We ran DFT-HSE06 on a F-on-O substitution in Ba2OSe (Pmn21) and found that its ε(1+/0) − Ev is 2.88 eV and its Ec − ε(1+/0) is 0.02 eV.
When a Mn-on-In substitution in AgInTeS (Cc) is calculated with DD-RSH-CAM, the ε(0/1-) − Ev is 0.23 eV and the Ec − ε(0/1-) is 1.20 eV.
We ran r2SCAN with HSE06 band edges on O on Se's site in Tb3ONSe2 (C2/m) (site 4i at 0.21 0 0.15) (remark: 4f levels left out) and found that its ε(1+/0) − Ev is 0.07 eV and its Ec − ε(1+/0) is 2.87 eV.
We ran PBE0 on a Si-on-Hf substitution complexed with a Hf-site vacancy in monoclinic hafnium oxide (P21/c) (remark: Si_Hf–v_Hf(-4) may not be converged; Si_Hf–v_Hf can rearrange into a lower defect) and found that its ε(3-/4-) − Ev is 2.18 eV.
We ran DFT-HSE06 on a Sr-on-C substitution in 4H-silicon carbide (2a position with (x, y, z) = (0, 0, 0.19)) (remark: further charges may be stable) and found that its ε(4+/3+) − Ev is 0.57 eV, its Ec − ε(4+/3+) is 2.57 eV, its ε(3+/2+) − Ev is 1.55 eV, its Ec − ε(3+/2+) is 1.60 eV, its ε(2+/1+) − Ev is 1.97 eV and its Ec − ε(2+/1+) is 1.17 eV.
When the H interstitial in takedaite (calcium orthoborate) is calculated with r2SCAN with HSE06 band edges, the ε(1+/1-) − Ev is 3.61 eV and the Ec − ε(1+/1-) is 3.15 eV.
We ran DFT-HSE06 on a Mg-on-Al substitution in Al2SiO5 (Pnnm) (Wyckoff 4e, x = 0, y = 0, z = 0.24) (remark: further charges may be stable) and found that its ε(0/1-) − Ev is 1.25 eV and its Ec − ε(0/1-) is 5.58 eV.
We ran DFT-HSE06 on an O-site vacancy in post-perovskite magnesium metagermanate (Cmcm) (8f site at (0, 0.37, 0.56)) (remark: further charges may be stable) and found that its ε(2+/0) − Ev is 3.02 eV, its Ec − ε(2+/0) is 1.71 eV, its ε(0/2-) − Ev is 4.46 eV and its Ec − ε(0/2-) is 0.27 eV.